Simulation summary

| compound | space group | system | method | electronic specific heat coefficient Cel/T [mJ/(mol K²)] | observed |
|---|---|---|---|---|---|
| zirconium palladium antimonide Zr₂PdSb₃ | P4̄m2 | +3% biaxial strain parallel to (001) | PBEsol+DMFT | 6.780 | - |
| intermetallic Co₃Ni | Pm3̄m | (1 1 1)-oriented surface, 4.0 Å slab | PBEsol+DMFT | 102.32 | - |
| Hf₃NbC₂Si₂ | P3m1 | - | PBEsol+DMFT | 9.776 | - |
| intermetallic Pd₂Co₈Ni | C2/m | - | PBEsol+DMFT | 307.7 | - |
| tantalum niobium vanadium nitride TaNb₂VN₄ | P3m1 | (112̄0)-oriented surface, 5.8 Å slab | PBEsol+DMFT | 18.680 | - |
| TaMoCN | P3̄m1 | - | PBEsol+DMFT | 1.928 | - |
| TiNi4Pt | F-43m | at 10 GPa | PBEsol+DMFT | 20.232 | - |
| intermetallic Ta₆VRu | I4/mmm | - | PBEsol+DMFT | 22.176 | - |
| intermetallic YCr₂Ga₂ | I4/mmm | - | PBEsol+DMFT | 27.395 | - |
| Rh3Au | Pm-3m | - | PBEsol+DMFT | 28.744 | - |
| Co5Pt4 | - | (110) film, about 11 Å thick ({100} on the underlying cubic axes) | PBEsol+DMFT | 202.50 | - |
| cobalt platinum silicide CoPtSi₂ | Pmc2₁ | - | PBEsol+DMFT | 2.632 | - |
| Ag2PdSn | Amm2 | on the lattice of Ag2InSn | PBEsol+DMFT | 3.020 | - |
| RuAl2 | Fddd | (010) surface, 6.0 Å film | PBEsol+DMFT | 5.184 | - |
| niobium iron cobalt silicide NbFeCoSi | F4̄3m | - | PBEsol+DMFT | 34.732 | - |
| niobium iron antimonide Nb₆FeSb₂ | P6̄2m | keeping the Zr₆FeSb₂ lattice | PBEsol+DMFT | 23.535 | - |
| Nb2C | P42/mnm | - | PBEsol+DMFT | 3.750 | Nb2C (orthorhombic): Sommerfeld coefficient = 0.84 mJ/(mol K²) (low-temperature specific heat) |
| intermetallic TiRhCo₂ | I4/mmm | external pressure of 4.5 GPa | PBEsol+DMFT | 17.152 | - |
| V6CO2 | P-31m | on the lattice of Ti6CO2 | PBEsol+DMFT | 30.987 | - |
| LuNb2Al4 | I4/mmm | - | PBEsol+DMFT | 7.595 | - |
| Co3Pt3Cu | Cm | +6.75% shear strain between [001] and [010] | PBEsol+DMFT | 125.72 | - |
| intermetallic TaMo | C2/m | - | PBEsol+DMFT | 3.020 | - |
| V3S | I-42m | - | PBEsol+DMFT | 10.876 | - |
| tantalum vanadium nitride TaVN₂ | Pmma | - | PBEsol+DMFT | 3.960 | - |